MACE-MPA-0 (machine-learned potential) gives tetragonal InTa₈ [#139] a unit cell volume (Z = 2) of 334.7 Å³.
r2SCAN predicts that tetragonal CHfNTi [#123] has a unit cell volume of 43.82 Å³ and a number of formula units Z of 1.